Computed values

Calculations on AuTeO4 (C2/m) with DFT-r2SCAN yield a bulk modulus divided by modulus of rigidity of 1.67, a longitudinal speed of sound of 4.86 km s⁻¹, a S-wave velocity VS of 2.81 km s⁻¹, an average speed of sound of 3.12 km s⁻¹, a Debye temperature θD of 396 K and a glass limit of κ_lat of 1.1 W m⁻¹ K⁻¹. Calculations on 1L-BiOI in contact with VSe2 with r2SCAN+rVV10 with HSE06 band edges (remark: this method failed a lab check: a barrier's change between two contacts, against spectra) yield a hole Schottky barrier of 1.69 eV. Calculations on antifluorite Li2Te (Fm-3m) with DFT-PBEsol yield a static εr of 8.3. Calculations on zirconium substituting for lanthanum in rock-salt lanthanum phosphide with DFT-HSE06 yield a (+/0) level relative to the valence band maximum of 0.13 eV and a (+/0) level's depth below the conduction band minimum of 0.00 eV. With DFT-r2SCAN, we obtain for PdPtSe2 (Pmmm) a volumetric mass density of 8.755 g cm⁻³, a mean nearest-neighbour (NN) spacing of 2.441 Å, a unit cell dimension a of 3.668 Å, a cell parameter along the b axis of 3.672 Å, a lattice parameter c of 6.470 Å and a mean distance between the selenium site and the 4 closest atoms of 2.446 Å. With DFT-r2SCAN, we obtain for SrAl2SiO6 (C2/c) a first-neighbor distance r(Si–O) of 1.61 Å, a first-neighbor distance r(Al–O) of 1.76 Å and a first-neighbor distance r(Sr–O) of 2.44 Å. With r2SCAN with HSE06 band edges, we obtain for lanthanum substituting for tantalum in orthorhombic tantalum(V) nitride (Wyckoff site 8f, x = 0, y = 0.13, z = 0.56, chemical potentials fixed by the decomposition phases) a defect formation energy of the +4 charge state for EF at the valence band edge of 1.19 eV, a defect formation energy of the +3 charge state for EF at the valence band edge of 2.35 eV, a defect formation energy of the +2 charge state for EF at the valence band edge of 3.51 eV, a defect formation energy of the 0 charge state for EF at the valence band edge of 3.93 eV, a defect formation energy of the -1 charge state for EF at the valence band edge of 5.79 eV and a defect formation energy of the -2 charge state for EF at the valence band edge of 6.59 eV. With r2SCAN+U, we obtain for MnGa2AsO8 (Cmmm) a Bader partial charge averaged over Mn sites of 2.07 e, a Bader partial charge averaged over Ga sites of 2.07 e, a Bader partial charge averaged over As sites of 2.92 e and a Bader partial charge averaged over O sites of -1.14 e.